DFT results

* BaSr3Mg2As4 (#8): r2SCAN mean clamped-ion dielectric constant 7.610, static refractive index n(0) averaged over directions 2.759
* Li2CdSiSe2Te2 (#42): PBEsol (remark: doubtful) mean clamped-ion dielectric constant 6.761, static refractive index n(0) averaged over directions 2.600
* Sc2SeS2 (Pm): r2SCAN mean clamped-ion dielectric constant 6.936, static refractive index n(0) averaged over directions 2.634
* lanthanum tungsten nitride (#11), lattice fixed to that of YWN3: PBEsol (remark: doubtful) mean clamped-ion dielectric constant 7.939, static refractive index n(0) averaged over directions 2.818
* Mg2Zn4S5Te (#143): SOGGA mean clamped-ion dielectric constant 5.832, static refractive index n(0) averaged over directions 2.415, optical anisotropy Δn (ne − no) -0.006
* Bi4TeSO12 (#21): r2SCAN mean clamped-ion dielectric constant 5.141, static refractive index n(0) averaged over directions 2.267
* Sr2Sb2O2S3 (#12): LDA (remark: doubtful) mean clamped-ion dielectric constant 9.002, static refractive index n(0) averaged over directions 3.000
* NaAuAl2Se4 (#82): PBEsol+D4 (remark: doubtful) mean clamped-ion dielectric constant 7.046, static refractive index n(0) averaged over directions 2.654
* In4Si3GeO14 (#1): PBEsol (remark: doubtful: the cell isn't fully relaxed) mean clamped-ion dielectric constant 3.654, static refractive index n(0) averaged over directions 1.911
* KRbCdSnCl6 (R3): PBEsol mean clamped-ion dielectric constant 3.787, static refractive index n(0) averaged over directions 1.946
* InAl2N3 (#156), (10-10) biaxial strain, ε = +1.5%: PBEsol (remark: doubtful) mean clamped-ion dielectric constant 5.816, static refractive index n(0) averaged over directions 2.412
* BaSrScTaO6 (#8): PBEsol mean clamped-ion dielectric constant 4.871, static refractive index n(0) averaged over directions 2.207
* Ca2InPN4 (#31): PBEsol (remark: doubtful) mean clamped-ion dielectric constant 5.740, static refractive index n(0) averaged over directions 2.396
* cubic cesium metatantalate: r2SCAN mean clamped-ion dielectric constant 5.695, static refractive index n(0) averaged over directions 2.386, optical anisotropy Δn (ne − no) 0.000
* Sr2OIBr (Ima2): r2SCAN+D3(BJ) mean clamped-ion dielectric constant 3.385, static refractive index n(0) averaged over directions 1.840
* Rb2NaLi3H6 (#5): r2SCAN mean clamped-ion dielectric constant 3.028, static refractive index n(0) averaged over directions 1.740
* CdMgSSe (R3m): PBEsol (remark: doubtful) mean clamped-ion dielectric constant 5.643, static refractive index n(0) averaged over directions 2.376
* Mg2Zn3SeTe4 (#160): PBEsol (remark: doubtful) mean clamped-ion dielectric constant 7.421, mean phonon thermal conductivity κph at a temperature of 300 K 9.043 W m-1 K-1, κ_lat ⊥ c at 300 K 10.51 W m-1 K-1, κL,c(300 K) 6.106 W m-1 K-1, directionally averaged lattice thermal conductivity at 300 K without isotope scattering 9.333 W m-1 K-1, static refractive index n(0) averaged over directions 2.724
* FrAgS (#63): PBEsol mean clamped-ion dielectric constant 4.481, static refractive index n(0) averaged over directions 2.117
* CsInC2S6 (#148): PBEsol (remark: doubtful) mean clamped-ion dielectric constant 5.703, static refractive index n(0) averaged over directions 2.388
* Mg2Si2PSb2As (C2): PBEsol (remark: doubtful) mean clamped-ion dielectric constant 11.93, static refractive index n(0) averaged over directions 3.453
* BeInAlTe4 (#82): PBEsol (remark: doubtful) mean clamped-ion dielectric constant 9.424, static refractive index n(0) averaged over directions 3.070
* Ba4Li3AgP4 (#44): PBEsol (remark: doubtful) mean clamped-ion dielectric constant 9.776, static refractive index n(0) averaged over directions 3.127
* Al3InS4Se2 (#8): r2SCAN mean clamped-ion dielectric constant 4.480, static refractive index n(0) averaged over directions 2.117